DFT results

* ZnTiSn(PO₄)₃ in R3c: r2SCAN+U effective density of valence states at 300 K 9e+20 per cm³, distance to the next valence band of its spin 0.00 eV, distance to the valence top of the other spin 2.73 eV
* Sc₄GaSiC₂ in P6̄m2: r2SCAN mean Bader basin volume (Sc) 10.6 Å³, mean Bader basin volume (Ga) 29.7 Å³, mean Bader basin volume (Si) 27.9 Å³, mean Bader basin volume (C) 17.2 Å³
* SrB₂O₄ in Pbcn: r2SCAN energy of formation -2.9 eV/atom
* Cu₂PdF₆ in C2/c: r2SCAN+U net moment 0.0 μB/atom
* Cs₃K₂UO₆ in C2/m: r2SCAN field gradient Vzz (K) 3.78 ×10²¹ V/m², field gradient's asymmetry (K) 0.27, quadrupole coupling size (K) 5.51 MHz, highest NQR line (K) 2.79 MHz
* AcAgOSe in P4/nmm: WC hole mass (harmonic mean over directions) 0.360 m_e
* Ti₆Mo₂Al₃Co in Cmmm: EAM (force field) volume 17 Å³/atom
* TaNb₅Ir₂ in P4̄m2: r2SCAN reflectance (450 nm) 62 %, reflectance (550 nm) 64 %, reflectance (633 nm) 65 %, reflectance (650 nm) 65 %
* CsSnS₃ in P1̄: r2SCAN and r2SCAN+rVV10 electronic permittivity 4.69, ionic permittivity 3.88, refractive index 2.17, birefringence 0.413, reflectance below the gap 0.136, electronic polarisability 19.9 Å³ per formula unit
* double perovskite Nd₂MgTiO₆: HSE06 (remark: 4f levels left out) theoretical least direct gap 5.12 eV
* SrCoNbO₅ in C2/c: HSE06 theoretical least direct gap 2.91 eV
* La₈As₃Te₄Se in R3̄m: r2SCAN+rVV10 plasma frequency 2.97 eV, rms Fermi velocity 4.99 ×10⁵ m/s, resistivity times mean free path 29.8 ×10⁻¹⁶ Ω m², lowest plasma frequency 2.53 eV, highest plasma frequency 3.16 eV, resistivity times mean free path along best axis 26.9 ×10⁻¹⁶ Ω m²
* Y₂WCrC₃ in Cm: r2SCAN site moments (Cr) 0.90 μB
* LiAl(NH2)4 in P21/c, self-trapped electron: r2SCAN+rVV10 (remark: no self-trapped carrier was found) trapping energy 0.00 eV
* MgZn₇O₈ in P3m1: HSE06 electronic permittivity 3.61, refractive index 1.90, birefringence 0.008, reflectance below the gap 0.096, electronic polarisability 21.0 Å³ per formula unit
* ilmenite-type ZnSnO₃, (112̄0) surface plane, 8.0 Å thick layer: PBEsol surface electron affinity 5.6 eV
* Sc₂TiPt₃ in Immm, (001) surface plane: PBEsol work function 3.7 eV
* VMnCo₂ in Fm3̄m: r2SCAN states at the Fermi level per eV per atom of its element (V 3d) 1.38, states at the Fermi level per eV per atom of its element (Mn 3d) 0.25, states at the Fermi level per eV per atom of its element (Co 3d) 0.23
* zinc blende InAs in F4̄3m: HSEsol static permittivity 15; vs lab value: static permittivity 14.6 (300 K)
* RbK₂RhH₆ in Fm3̄m: r2SCAN electrons per atom (filled shells, H 1s) 1.3, band centre from the valence band top (filled shells, H 1s) -1.86 eV
* Ni₅GeO₄(BO₃)₂ in Pmc2₁: r2SCAN+U shifted to the HSE06 gap theoretical onset above band gap 1.26 eV, onset of direct absorption at 10 per μm 4.06 eV, direct absorption at 589 nm 0.30 per μm, efficiency of an ideal solar cell 0.5 μm thick by direct absorption 8.3 %
* Cu₄PtAl₅ in P4/mmm: MACE-MPA-0 (machine-learned potential) energy of formation -0.3 eV/atom
* chalcopyrite MgGeAs₂(001) on top of cubic Ge(100), coincidence cell 3: r2SCAN+rVV10 with HSE06 band edges (remark: this method missed its lab check) valence offset (film less substrate) -0.54 eV, conduction offset (film less substrate) 0.30 eV
* YPd₂GeSi in P4/nmm: r2SCAN mean Bader charge (Y) 1.79 e, mean Bader charge (Pd) -1.01 e, mean Bader charge (Ge) -0.03 e, mean Bader charge (Si) 0.24 e